DFT results

We ran r2SCAN+rVV10 on LaZrSe3 (Cmcm) and found that its 5d orbital population per La atom (occupied states) is 1.8, its 4f orbital population per La atom (occupied states) is 0.2, its occupied La 4f band centre relative to E<sub>F</sub> is -2.70 eV, its 4d orbital population per Zr atom (occupied states) is 2.8, its 4p orbital population per Se atom (occupied states) is 4.6 and its occupied Se 4p band centre relative to E<sub>F</sub> is -4.15 eV.